DFT results

monoclinic BaCuIrO5 (space group C2/c) was studied in r²SCAN+U, where its size of the spin moment per copper atom with spin-orbit interaction included equals 0.57 Bohr magnetons and its size of the spin moment per iridium atom with spin-orbit interaction included equals 0.89 Bohr magnetons.
Tl4Ce3MnS8 (space group R-3m) was studied in r²SCAN+rVV10, where its size of the spin moment per cerium atom with spin-orbit interaction included equals 0.70 Bohr magnetons and its size of the spin moment per manganese atom with spin-orbit interaction included equals 4.44 Bohr magnetons.
Eu2Pt3Si5 (space group Ibam) was studied in r2SCAN meta-GGA, where its size of the spin moment per europium atom with spin-orbit interaction included equals 6.62 Bohr magnetons.
SrAl2Cm2O7 (space group I4/mmm) was studied in r2SCAN meta-GGA, where its Cm spin moment magnitude (with SOC) equals 6.21 Bohr magnetons.
monoclinic Na3Cd2NpS6 (space group C2/m) was studied in r2SCAN meta-GGA, where its size of the spin moment per neptunium atom with spin-orbit interaction included equals 2.22 Bohr magnetons.
Zr2CoBi (space group P21/m) was studied in r2SCAN meta-GGA, where its size of the spin moment per cobalt atom with spin-orbit interaction included equals 1.18 Bohr magnetons.
CrTi2Te6 (space group P-3m1) was studied in r²SCAN+rVV10, where its size of the spin moment per chromium atom with spin-orbit interaction included equals 2.98 Bohr magnetons and its total m_s (with SOC) equals 2.64 μB per formula unit.
Within r²SCAN+rVV10, orthorhombic PdVTe5 (space group Cmcm) is found to have a size of the spin moment per vanadium atom with spin-orbit interaction included of 0.98 Bohr magnetons.
Within r2SCAN meta-GGA, orthorhombic InPuO4 (space group Cmmm) is found to have a size of the spin moment per plutonium atom with spin-orbit interaction included of 2.56 Bohr magnetons.
triclinic PaPu4S5 (space group P-1) was studied in r2SCAN meta-GGA, where its size of the spin moment per protactinium atom with spin-orbit interaction included equals 0.63 Bohr magnetons and its size of the spin moment per plutonium atom with spin-orbit interaction included equals 4.67 Bohr magnetons.
Within r2SCAN meta-GGA, tetragonal Fe2NiIr5 (space group I4/mmm) is found to have a size of the spin moment per iron atom with spin-orbit interaction included of 3.20 Bohr magnetons.
Within r2SCAN meta-GGA, monoclinic Li3Cd2PtO6 (space group C2/m) is found to have a size of the spin moment per platinum atom with spin-orbit interaction included of 0.17 Bohr magnetons and a total m_s (with SOC) of 0.55 μB per formula unit.
Within r2SCAN meta-GGA, monoclinic NaCm2F9 (space group Cc) is found to have a Cm spin moment magnitude (with SOC) of 5.44 Bohr magnetons and a total m_s (with SOC) of 11.62 μB per formula unit.
Ra2CaPaO6 (space group C2/m) was studied in r2SCAN meta-GGA, where its size of the spin moment per oxygen atom with spin-orbit interaction included equals 0.07 Bohr magnetons and its total m_s (with SOC) equals 0.44 μB per formula unit.
cubic Ra2CeReO6 (space group Fm-3m) was studied in r²SCAN+U, where its size of the spin moment per cerium atom with spin-orbit interaction included equals 0.16 Bohr magnetons and its size of the spin moment per rhenium atom with spin-orbit interaction included equals 1.20 Bohr magnetons.
orthorhombic OsCl4 (space group Cmmm) was studied in r²SCAN+rVV10, where its size of the spin moment per osmium atom with spin-orbit interaction included equals 1.00 Bohr magnetons.